First-principles data

Rb2AgBrCl3 [#38] by r²SCAN+rVV10 → number of electrons in occupied 3p states per Cl atom 5.6, centroid of the occupied Cl 3p PDOS (E_VBM = 0) -2.15 eV